Compound & Symmetry & Theory & Birefringence Δn & n & experimental value \\
\hline
K$_2$HgO$_2$ & No. 139 & HSE06, of the electrons alone, at long wavelengths & 0.203 & 1.672 & - \\
Rb$_2$Bi$_2$Cl$_5$F$_3$ & No. 38 & r2SCAN, of the electrons alone, at long wavelengths & 0.272 & 1.847 & - \\
FrLaO$_2$ & No. 129 & HSE06, of the electrons alone, at long wavelengths & 0.100 & 1.834 & - \\
MoO$_3$ & No. 63 & r2SCAN, of the electrons alone, at long wavelengths & 0.516 & 2.277 & MoO3 (Pnma): refractive index = 2.3 \\
Ca$_2$BN$_2$(N$_3$) & No. 12 & HSE06, of the electrons alone, at long wavelengths & 0.419 & 1.758 & - \\
ScOF & Pmmn & r2SCAN, of the electrons alone, at long wavelengths & 0.269 & 1.872 & - \\
KBe$_2$Br$_3$Cl$_2$ & No. 5 & r2SCAN, of the electrons alone & 0.014 & 1.694 & - \\
SiO$_2$ & No. 119 & r2SCAN, of the electrons alone, at long wavelengths & 0.002 & 1.447 & SiO2 (amorphous): refractive index = 1.46 (infrared); SiO2 (quartz, P3121): size of the birefringence = 0.009 (amethyst quartz) \\
Li$_3$Br$_3$(ClO$_2$)$_2$ & No. 5 & r2SCAN, of the electrons alone & 0.495 & 1.740 & - \\
Cd2SbP2I & C2/c & r2SCAN, of the electrons alone & 0.049 & 3.074 & - \\
LiSrN & No. 62 & r2SCAN, of the electrons alone & 0.015 & 2.390 & - \\
SrSO4 & P21/c & r2SCAN, of the electrons alone, at long wavelengths & 0.038 & 1.628 & SrSO4 (celestine): refractive index = 1.624 (at 589 nm, orthorhombic); SrSO4 (celestine, Pnma): size of the birefringence = 0.009 (at 589 nm, gamma minus alpha) \\